{"formula": "ordered In0.5Ga0.5Se0.5S0.5", "sg": "P3m1", "xc": "r2SCAN+rVV10", "in-plane electron effective mass m*ab [m₀]": 0.18, "effective electron mass in the c direction [m₀]": 0.19}
{"formula": "InCdYCl6", "sg": "P-31c", "xc": "r2SCAN+rVV10", "ΔEf [eV atom⁻¹]": -1.88}
{"formula": "Cr2NiPbO8", "sg": "P-3m1", "xc": "r2SCAN+U", "conduction-band effective mass [m₀]": 2.50}
{"formula": "LuNbxTa1−xO4 (x = 0.5)", "sg": "C2/c", "case": "configurationally random alloy", "xc": "hybrid DFT (HSE06)", "calculated Eg (with SOC) [eV]": 5.25, "calculated smallest valence-to-conduction band separation at the same k-point [eV]": 5.45, "calculated bandgap bowing coefficient b [eV]": 0.89}